| Compound | Symmetry | Theory | Remark | Result |
|---|---|---|---|---|
| Cu2ZnGe5P8 | I-4m2 | r2SCAN+rVV10 | - | average volume per atom 19.1 Å³/atom |
| Cd2V2O7 (cadmium pyrovanadate) | P-1 | r2SCAN + spin-orbit coupling | - | spin-splitting energy ΔE (VB) 0.00 meV; VB spin-splitting coefficient α 0.00 eV Å; conduction band spin-splitting energy 0.00 meV; CB spin-splitting coefficient α 0.00 eV Å |
| Sr4SnP | P4/mmm | r2SCAN | - | average partial charge on strontium by Bader partitioning 1.28 e; average partial charge on tin by Bader partitioning -2.77 e; average partial charge on phosphorus by Bader partitioning -2.35 e |
| Ca2Mg5Zn4 | Immm | r2SCAN | - | bandwidth of hyperbolic dispersion 0.00 eV; average imaginary part of the interband relative permittivity (800–2500 nm) 63 |
| CsTlI2Br2 | Pnna | HSE06 | - | average volume per atom 52.1 Å³/atom |
| Ca2AgAu4Si3 | P-4m2 | r2SCAN | - | ε′(633 nm) -6.0; imaginary part of the dielectric constant at a wavelength of 633 nm 14 |
| Sc5In2Te2 | Cmce | r2SCAN | - | magnetization M 0.33 μB per atom |
| La2Cu4GaAl | P-3m1 | r2SCAN | - | Vzz at the La nucleus -10.1 ×10²¹ V/m²; EFG asymmetry (La) 0.00; magnitude of e²qQ/h at the La site 50.2 MHz; highest nuclear quadrupole resonance frequency of lanthanum 10.8 MHz; Vzz at the Ga nucleus 4.10 ×10²¹ V/m²; EFG asymmetry (Ga) 0.00 |
| La12MgNi5 | Immm | r2SCAN | - | average volume per atom 29.3 Å³/atom |
| Ca3YTi4O12 | Pm | r2SCAN+rVV10 | - | incompressibility 197 GPa |
| HgCd3Te4 | P-4m2 | r2SCAN+rVV10 | - | root-mean-square displacement of mercury along the c axis at 298 K 0.215 Å; 298 K rms displacement ⟨u_⊥c²⟩^(1/2) of mercury atoms 0.193 Å; root-mean-square displacement of cadmium along the c axis at 298 K 0.160 Å; 298 K rms displacement ⟨u_⊥c²⟩^(1/2) of cadmium atoms 0.160 Å; root-mean-square displacement of tellurium along the c axis at 298 K 0.141 Å; 298 K rms displacement ⟨u_⊥c²⟩^(1/2) of tellurium atoms 0.140 Å |
| Mg3Sb2(0001) with a NbRh3(100) overlayer | - | r2SCAN+rVV10 | this method failed a lab check: work of separation | separation work 3.05 J/m2 |
| Mn7ZnN2 | P4/mmm | r2SCAN | - | C11 275 GPa; C12 52.4 GPa; C13 65.4 GPa; C33 301 GPa; C44 84.7 GPa; C66 84.0 GPa |
| CdHg2Zn2Se5 | R3m | r2SCAN | - | lowest zone-center optical phonon frequency (negative if imaginary) 17.69 cm^-1 |
| Li5SbS4Cl2 | Amm2 | HSE06 | - | calculated VBM–CBM gap 3.30 eV |
| Pt5Ag3 | Amm2 | r2SCAN | - | formation energy from the elements -0.04 eV atom⁻¹ |